[r2SCAN shifted to the HSE06 gap with spin–orbit coupling] CaPb₃Br₈ (calcium lead bromide) (R3̄m): refractive index perpendicular to the c axis at 589 nm = 2.29, n (E ∥ c, λ = 589 nm) = 2.17
[r²SCAN] Ca₂Ge (calcium germanide) (Fm3̄m): electron density-of-states effective mass = 0.96 m0, Nc at 300 K = 2.4e+19 cm⁻³, energy distance from the lowest conduction band to the next = 1.40 eV, hole effective mass mh* = 2.1 m0, density of states effective mass of holes = 20 m0, effective density of states in the valence band at 300 K = 2.2e+21 cm⁻³
[r²SCAN] NiAs-type NiSe, temperature: 600 K: wavenumber below which vibrational modes carry 50% of the heat current = 95 cm-1, wavenumber below which vibrational modes carry 90% of the heat current = 160 cm-1
[r²SCAN] SrPt3Al9 (R32): R(450 nm) = 45 %, R(550 nm) = 43 %, R(633 nm) = 44 %, R(650 nm) = 44 %
[dielectric-dependent PBE0] a-Ba₀.₈La₀.₂O₁.₁–Si interface (remark: a learned potential made the glass; this method failed its lab check): calculated Eg,ins = 4.205 eV
[r²SCAN] Mn₅SiO₁₂ (Cmmm), (010)-oriented surface: surface formation energy = 1.27 J/m^2
[HSE06] NaLi₂Tl₃Br₆ (sodium lithium thallium bromide) (C2/m): calculated electronic band gap = 3.02 eV
[PBEsol+DMFT at 600 K with a fixed double counting] gamma′-Ni3Al (Pm-3m), double counting: fixed, kelvin: 600: DMFT magnetic-ion character of the band-edge states (lesser of the two edge values, 0 if there is no gap or a broad band defines it) = 0.00 %
[r²SCAN] BaBi₂Nb₂O₉ (barium bismuth niobium oxide) (Cmc2₁): CBM effective mass = 0.87 m0
[r2SCAN+rVV10] ZrSeS₂ (P2₁/m), temperature: 300 K: lattice thermal conductivity κL = 11 W m-1 K-1, isotopically pure κph = 12 W m-1 K-1, lattice thermal conductivity at a grain size of 100 nm = 6.3 W m-1 K-1, phonon thermal diffusivity = 6.8 mm²/s, CV per unit volume = 1.68 MJ/(m³ K), heat-capacity-weighted mean anharmonic linewidth relative to frequency (%) = 0.98
[r²SCAN] A-type Y₂O₃, (101̄1)-oriented surface, 16.6 Å thick film: surface ionization energy = 1.93 eV
[PBEsol+DMFT] SnTi₄C₂Se (P6̄m2), under 20 GPa pressure: max. long-lived d moment (PM state) = 0.076 Bohr magnetons, largest instantaneous d-shell moment m_inst = 1.575 Bohr magnetons, quasiparticle mass enhancement = 1.104
[r²SCAN] V2WMo (F-43m): compression modulus = 245 GPa
[HSE06] BaGe₇P₁₂ (R3̄): calculated minimum direct band gap = 0.57 eV
[EAM (force field)] Ti-Fe-Al compound TiFe₃Al₂ (P4/mmm): lowest zone-center optical phonon frequency (negative if imaginary) = 114.9 cm-1
[r²SCAN] CsPuSnCl₆ (cesium plutonium tin chloride) (P312), 119Sn Mössbauer spectrum: Sn Mössbauer isomer shift with respect to CaSnO₃ or SnO₂ = 4.37 mm/s, tin quadrupole splitting Δ = -0.09 mm/s, main component Vzz of the EFG tensor at Sn = 1.13 ×10²¹ V/m², Sn quadrupolar asymmetry parameter ηQ = 0.14